First-principles data

At the DFT-r2SCAN level, Ir4Ti3Hf (Imm2) shows a density of states N(E) averaged over approximately EF ± 0.4 eV of 0.643 states/eV per atom, a max. Γ phonon freq. (computed cell) of 281.9 cm-1 and an enthalpy of mixing ΔH_mix from the Cmmm end members TiIr and HfIr of 25.62 meV/atom.
At the DFT-r2SCAN level, Mn5Au6 (Immm) (external pressure of 8 GPa) shows a density of states N(E) averaged over approximately EF ± 0.4 eV of 0.401 states/eV per atom, a spin polarization near EF of 2.11 % and a maximum atom-resolved spin moment of 4.019 μ_B.
According to mTASK, GaNiMgO4 (Imma) (+1% equibiaxial strain in (100)) has a density of states N(E) averaged over approximately EF ± 0.4 eV of 0.130 states/eV per atom, a spin polarization near EF of 99.85 % and a maximum atom-resolved spin moment of 0.974 μ_B.
According to mBEEF, ZrNbV4 (F-43m) has a density of states N(E) averaged over approximately EF ± 0.4 eV of 1.470 states/eV per atom.
At the LAK level, Al2Pd3NiMg2 (I4mm) shows a density of states N(E) averaged over approximately EF ± 0.4 eV of 0.391 states/eV per atom.
At the HSE12s level, W at the Mo position (W_Mo) (site 2 of 2) in Mo3K2As3 (P-6m2) (1 in every 12 substituted) (remark: doubtful: the cell isn't fully relaxed) shows a density of states N(E) averaged over approximately EF ± 0.4 eV of 0.335 states/eV per atom.
At the TM level, Nb3TaTi3C7 (R3m) shows a density of states N(E) averaged over approximately EF ± 0.4 eV of 0.303 states/eV per atom.
According to DFT-r2SCAN, a neutral Si-on-Fe antisite (site 3 of 6) in Fe14CoSi (Cmmm) (32-atom cell) has a density of states N(E) averaged over approximately EF ± 0.4 eV of 0.519 states/eV per atom, a spin polarization near EF of -32.62 %, a total spin magnetic moment of the cell of 73.03 μ_B and a maximum atom-resolved spin moment of 2.793 μ_B.
At the r²SCAN+rVV10 level, Al3Co8Mg4Si (Pm-3m) (remark: doubtful) shows a density of states N(E) averaged over approximately EF ± 0.4 eV of 0.462 states/eV per atom.
According to WC, a neutral Fe vacancy in Sr3Ag2Fe2O5S2 (I4/mmm) (28-atom cell) (remark: not the ground state) has a density of states N(E) averaged over approximately EF ± 0.4 eV of 0.272 states/eV per atom, a spin polarization near EF of -18.09 %, a total spin magnetic moment of the cell of 11.53 μ_B and a maximum atom-resolved spin moment of 3.380 μ_B.
According to DFT-HSE06, TaIrPtZn (I-4m2) has a density of states N(E) averaged over approximately EF ± 0.4 eV of 0.131 states/eV per atom.
At the BEEF-vdW level, a neutral Ti vacancy (V_Ti) (site 2 of 2) in Ti4GeC2P (P-6m2) (periodic cell with 32 atoms) shows a density of states N(E) averaged over approximately EF ± 0.4 eV of 0.453 states/eV per atom.
According to DFT-r2SCAN, SnIn3Ag8 (R3m) (fixed Cu8In3Sn cell) has a density of states N(E) averaged over approximately EF ± 0.4 eV of 0.200 states/eV per atom.
At the DFT-HSE06 level, Cd at the Pd position (Cd_Pd) (6-fold site) in Pd5Ba (P6/mmm) (1 in every 30 substituted) shows a density of states N(E) averaged over approximately EF ± 0.4 eV of 0.588 states/eV per atom.
According to EV93, Ga2PAs (P-3m1) has a density of states N(E) averaged over approximately EF ± 0.4 eV of 0.357 states/eV per atom.
According to r²SCAN+D3(BJ), In2SnTi5O2 (I4/mmm) has a density of states N(E) averaged over approximately EF ± 0.4 eV of 0.773 states/eV per atom.
According to DFT (LDA), FeHf3Sc2 (P6_3/mmc) has a density of states N(E) averaged over approximately EF ± 0.4 eV of 1.470 states/eV per atom.
According to SCAN, Sn3Li2GeTe6 (C2/m) has a density of states N(E) averaged over approximately EF ± 0.4 eV of 0.345 states/eV per atom.
At the DFT-r2SCAN level, Cr substituting for V (15-fold site) in V3C (Cmcm) (1 in 18) shows a density of states N(E) averaged over approximately EF ± 0.4 eV of 0.514 states/eV per atom.
At the MVS level, Ti8HfVGe6 (I-42m) shows a density of states N(E) averaged over approximately EF ± 0.4 eV of 0.786 states/eV per atom.
According to mTASK, Au at the Ru position (Au_Ru) in Ga3Rh2Ru (P-3m1) (16.7% Au doping) has a density of states N(E) averaged over approximately EF ± 0.4 eV of 0.206 states/eV per atom.
According to r²SCAN+D3(BJ)-ATM, Cu2Mg (P6_3/mmc) has a density of states N(E) averaged over approximately EF ± 0.4 eV of 0.377 states/eV per atom.
According to DFT-r2SCAN, Mo4Cu3O12 (Im-3) has a density of states N(E) averaged over approximately EF ± 0.4 eV of 0.312 states/eV per atom.
At the AM05 level, Ag at the Rh position (Ag_Rh) in Sn4PdRhCa2 (Amm2) (1 in every 4 substituted) shows a density of states N(E) averaged over approximately EF ± 0.4 eV of 0.376 states/eV per atom.
According to r²SCAN+D3(BJ), VMo3S7Te (P3m1) (on the lattice of TaMo3S7Te) has a density of states N(E) averaged over approximately EF ± 0.4 eV of 0.158 states/eV per atom, a spin polarization near EF of -28.93 % and a maximum atom-resolved spin moment of 0.999 μ_B.
At the revTPSS level, Au2Nb (I4/mmm) shows a density of states N(E) averaged over approximately EF ± 0.4 eV of 0.692 states/eV per atom.
At the DFT-HSE06 level, CoRuIrMgC (Pmmm) ((1+1) SL) shows a density of states N(E) averaged over approximately EF ± 0.4 eV of 0.342 states/eV per atom.
At the DFT-PBEsol level, AlWO4 (Immm) shows a density of states N(E) averaged over approximately EF ± 0.4 eV of 0.347 states/eV per atom.
According to r²SCAN+rVV10, Ni3CoMgO8 (R-3m) (+3% equibiaxial strain in (11-20)) has a density of states N(E) averaged over approximately EF ± 0.4 eV of 0.633 states/eV per atom, an E_strained − E_unstrained of 12.97 meV/atom and an avg. in-plane stress (+ = tension) of 6.737 GPa.
At the DFT-r2SCAN level, CrCo2Ga (Fm-3m) (remark: doubtful: the average over energy may be far from the value at the Fermi level itself, and can even change the other way) shows a density of states N(E) averaged over approximately EF ± 0.4 eV of 0.820 states/eV per atom.
According to WC, Zn4Rh8CdMgSi2 (I4/mmm) has a density of states N(E) averaged over approximately EF ± 0.4 eV of 0.349 states/eV per atom.
According to DFT-HSE06, FeB-type TiSi (Pnma) has a density of states N(E) averaged over approximately EF ± 0.4 eV of 0.253 states/eV per atom.